crystal & symmetry & case & theory & result \\
\hline
monoclinic Y3LuTe2SeS & Pm & - & MACE-MPA-0 (machine-learned potential) & softest optical mode frequency at q = 0 (negative if unstable) 52.10 cm⁻¹ \\
tetragonal B7N5P2 & I-4m2 & at 5 gigapascals & GGA-PBEsol & softest optical mode frequency at q = 0 (negative if unstable) 213.0 cm⁻¹; lattice thermal conductivity at room temperature, averaged over x, y and z 208.8 W/(m·K); κ_lat ⊥ c at room temperature 253.8 W/(m·K); mean phonon thermal conductivity κph at room temperature, excluding phonon-isotope scattering 235.5 W/(m·K) \\
tetragonal AuCuHgSnS4 & I-4 & - & r²SCAN & softest optical mode frequency at q = 0 (negative if unstable) -37.60 cm⁻¹ \\
rhombohedral In2Ga2PAs3 & R3m & under biaxial strain of +3% in the (10-10) plane & DFT-LDA & softest optical mode frequency at q = 0 (negative if unstable) 39.16 cm⁻¹ \\
Ti2AlN & P63/mmc & +1% biaxial strain in the (0001) plane & DFT-LDA & softest optical mode frequency at q = 0 (negative if unstable) 109.8 cm⁻¹ \\
hexagonal AsCl5 & P63/mmc & - & rev-vdW-DF2 & softest optical mode frequency at q = 0 (negative if unstable) -25.30 cm⁻¹ \\
tetragonal In2GaAsSb2 & I-4m2 & - & r²SCAN & softest optical mode frequency at q = 0 (negative if unstable) 48.13 cm⁻¹ \\
orthorhombic Rb2AuBi & Cmcm & at the lattice parameters of Rb2AgBi & r²SCAN & softest optical mode frequency at q = 0 (negative if unstable) 18.89 cm⁻¹ \\
orthorhombic Li2S & Pnma & under biaxial strain of -1% in the (100) plane & GGA-PBEsol & softest optical mode frequency at q = 0 (negative if unstable) 97.45 cm⁻¹; one-third of the trace of the high-frequency dielectric tensor 4.588; directionally averaged long-wavelength refractive index 2.142 \\
monoclinic Y3Zn2CdIn6 & C2/m & uniaxially strained by +1% along [010] & PET-OMAD-S (machine-learned potential) & softest optical mode frequency at q = 0 (negative if unstable) 34.67 cm⁻¹ \\
monoclinic CoInSi & P21/m & under biaxial strain of +3% in the (010) plane & r²SCAN & softest optical mode frequency at q = 0 (negative if unstable) 102.8 cm⁻¹ \\
rhombohedral Sc4PdNi2Cu & R-3m & under biaxial strain of +1% in the (10-10) plane & GGA-PBEsol & softest optical mode frequency at q = 0 (negative if unstable) 72.30 cm⁻¹ \\